First-principles data

Formula, Symmetry, Case, Functional, Bulk modulus B_0 [GPa], measured
dry ice (carbon dioxide), -, -, r2SCAN+rVV10, 13, "bulk modulus = 6.35 GPa (150 K, adiabatic)"
tetragonal Mn2RuIr9, P4/mmm, -, DFT (r2SCAN), 311, -
cubic MgCd3S4, P-43m, -, DFT (r2SCAN), 60, -
Hf2Zr3In3, Immm, -, DFT (r2SCAN), 105, -
tetragonal IrPt3Si2, P-4m2, -, DFT-PBEsol, 247, -
orthorhombic CrIr3, Pmmn, -, DFT (r2SCAN), 297, -
Cu2MgO4, I41/amd, no spin, r2SCAN+U, 84, -
PtCuZnAl, F-43m, -, DFT (r2SCAN), 169, -
sulvanite-type Cu3VTe4, P-43m, -, DFT (r2SCAN), 34, -
orthorhombic Lu2W3O12 (lutetium tungstate), Pbcn, -, DFT (r2SCAN), 35, -
orthorhombic Sc2TeSe2, Immm, -, r2SCAN+rVV10, 49, -
Zr4CS5, C2/m, -, DFT (r2SCAN), 81, -
Ag3Au4In2, C2/m, -, DFT (r2SCAN), 113, -
monoclinic Ca2Ir2Sb, C2/c, -, DFT (r2SCAN), 91, -
trigonal Ta2CB, P-3m1, -, DFT-PBEsol, 271, -
Mg2Pd3Zn, P4/mmm, -, DFT (r2SCAN), 118, -